First-principles data

rev-vdW-DF2 gives Hf$_2$ZrSSe$_5$ (Cm) a unit cell volume of 441.1 Å³, a number of formula units Z of 2 and a volume per atom of 24.51 Å³.

LDA predicts that beta-potassium bismuth sulfide has a conventional cell volume (hexagonal axes) of 307.0 Å³ and a number of atoms in the cell of 12.

r2SCAN gives ZrNbRh$_6$ (P6$_3$/mmc) a unit cell volume of 236.8 Å³ and a number of formula units Z of 2.

r2SCAN+rVV10 predicts that ZrGeTe (I4/mmm) has a cell volume V (36 atoms) of 779.8 Å³.

r2SCAN+SOC gives SrPt$_2$ZnGa (I-4m2) a conventional cell volume of 198.0 Å³ and a number of atoms in the cell of 10.

r2SCAN gives Na2PdF4 (P21/c) a cell volume (Z = 2) of 190.9 Å³.

HSE06+D3 predicts that Ca$_2$SCl$_2$ (P-3m1) has a conventional cell volume of 130.8 Å³, a number of formula units Z of 1 and a volume per atom of 26.15 Å³.

r2SCAN predicts that Hf$_3$Co$_4$Zn (R-3m) has a unit cell volume (hexagonal axes, Z = 3) of 351.0 Å³.

PBEsol predicts that Mo$_2$Ti$_3$N$_5$ (Immm) has a unit cell volume (Z = 2) of 191.0 Å³.

r2SCAN+rVV10 gives KNa$_2$Mg$_2$F$_7$ (I4/mmm) a volume of the conventional unit cell (Z = 2) of 296.9 Å³.

LDA predicts that MgHgTe$_2$ (P-4m2) has a unit cell volume of 130.7 Å³ and a number of formula units Z of 1.

r2SCAN predicts that Nb$_3$Co$_3$Be$_2$P (P-62m) has a cell volume V of 109.4 Å³, a number of atoms in the cell of 9 and a volume per atom of 12.15 Å³.